Calculated properties

## ZnW2O6 [Cc]
r2SCAN+U and PBEsol+U results
wavenumber of the most intense infrared band: 592 cm⁻¹
infrared intensity IIR of the strongest IR-active phonon: 1908 km/mol
sum of IR intensities: 14780 km/mol
highest polar LO phonon frequency: 883 cm⁻¹

## Hg1 Mg1 Se2 [#156]
r2SCAN+rVV10 and r2SCAN results
wavenumber of the most intense infrared band: 276 cm⁻¹
infrared intensity IIR of the strongest IR-active phonon: 351 km/mol
sum of IR intensities: 974 km/mol
highest polar LO phonon frequency: 308 cm⁻¹

## Nd2Si2O7 [P21/c]
r2SCAN meta-GGA results
wavenumber of the most intense infrared band: 875 cm⁻¹
infrared intensity IIR of the strongest IR-active phonon: 754 km/mol
sum of IR intensities: 8336 km/mol
highest polar LO phonon frequency: 1050 cm⁻¹

## Mn1 O9 P3 Tl1 [#62]
r2SCAN+U and HSE06 results
wavenumber of the most intense infrared band: 979 cm⁻¹
infrared intensity IIR of the strongest IR-active phonon: 1513 km/mol
sum of IR intensities: 9124 km/mol
highest polar LO phonon frequency: 1349 cm⁻¹

## C12H18 [P-1]
r2SCAN+rVV10 and r2SCAN results
wavenumber of the most intense infrared band: 2988 cm⁻¹
infrared intensity IIR of the strongest IR-active phonon: 166 km/mol
sum of IR intensities: 990 km/mol
highest polar LO phonon frequency: 3124 cm⁻¹

## PbB2O3F2 [P31m]
r2SCAN meta-GGA results
wavenumber of the most intense infrared band: 939 cm⁻¹
infrared intensity IIR of the strongest IR-active phonon: 2474 km/mol
sum of IR intensities: 6676 km/mol
highest polar LO phonon frequency: 1143 cm⁻¹

## Al1 Nb3 O24 P6 [#146]
r2SCAN meta-GGA results
wavenumber of the most intense infrared band: 911 cm⁻¹
infrared intensity IIR of the strongest IR-active phonon: 13157 km/mol
sum of IR intensities: 52274 km/mol
highest polar LO phonon frequency: 1328 cm⁻¹

## MgCd2ZnTe4 [I-4]
r2SCAN+rVV10 and r2SCAN results
wavenumber of the most intense infrared band: 249 cm⁻¹
infrared intensity IIR of the strongest IR-active phonon: 372 km/mol
sum of IR intensities: 1281 km/mol
highest polar LO phonon frequency: 273 cm⁻¹